| crystal | space group | method | g(E_F) [per eV per atom] |
|---|---|---|---|
| Ti₅MoIr₆ intermetallic | Immm | r2SCAN | 0.42 |